Computed values

[HSE06] non-crystalline O66.67Ti33.33, Si-for-Ti substitution, mean over sites (remark: this method missed its lab check; a learned potential made the glass): vertical trap level above the valence band edge for q = +1 → 0 = 2.55 eV, unrelaxed charge transition level, energy below E_CBM, +1 → 0 in the +1 geometry = 1.68 eV
[HSE06] amorphous Si2N2O, Si on O's site, mean over sites (remark: this method missed its lab check in oxides; a learned potential made the glass): vertical trap level above the valence band edge for q = -2 → -1 = 2.22 eV, unrelaxed charge transition level, energy below E_CBM, -2 → -1 in the -2 geometry = 2.44 eV
[HSE06] non-crystalline O62.5Al25Hf12.5, In-for-Hf substitution, mean over sites (remark: this method missed its lab check; a learned potential made the glass; only 1 of 6 sites gave a value): vertical trap level above the valence band edge for q = -1 → 0 = 0.01 eV, unrelaxed charge transition level, energy below E_CBM, -1 → 0 in the -1 geometry = 5.88 eV, vertical trap level above the valence band edge for q = -1 → -2 = 6.14 eV, unrelaxed charge transition level, energy below E_CBM, -1 → -2 in the -1 geometry = -0.63 eV
[HSE06] non-crystalline O66.67Hf16.67Si16.67, interstitial Ru, mean over sites (remark: this method missed its lab check; a learned potential made the glass; often inside a band): vertical trap level above the valence band edge for q = +2 → +3 = 0.14 eV, unrelaxed charge transition level, energy below E_CBM, +2 → +3 in the +2 geometry = 5.80 eV
[HSE06] amorphous ZrO2, Fe on Zr's site, mean over sites (remark: this method missed its lab check; a learned potential made the glass): vertical trap level above the valence band edge for q = -1 → -2 = 4.39 eV, unrelaxed charge transition level, energy below E_CBM, -1 → -2 in the -1 geometry = 0.82 eV, vertical trap level above the valence band edge for q = -2 → -1 = 2.26 eV, unrelaxed charge transition level, energy below E_CBM, -2 → -1 in the -2 geometry = 2.95 eV
[HSE06] non-crystalline O66.67Ge33.33, vacancy on the O site, mean over sites (remark: this method missed its lab check; a learned potential made the glass; often inside a band): vertical trap level above the valence band edge for q = +1 → +2 = -0.01 eV, unrelaxed charge transition level, energy below E_CBM, +1 → +2 in the +1 geometry = 5.23 eV, vertical trap level above the valence band edge for q = 0 → +1 = -0.01 eV, unrelaxed charge transition level, energy below E_CBM, 0 → +1 in the 0 geometry = 5.23 eV, vertical trap level above the valence band edge for q = -1 → -2 = 6.33 eV, unrelaxed charge transition level, energy below E_CBM, -1 → -2 in the -1 geometry = -1.09 eV
[HSE06] non-crystalline O75W25, P-for-O substitution, mean over sites (remark: this method missed its lab check; a learned potential made the glass): vertical trap level above the valence band edge for q = -1 → 0 = 1.51 eV, unrelaxed charge transition level, energy below E_CBM, -1 → 0 in the -1 geometry = 2.27 eV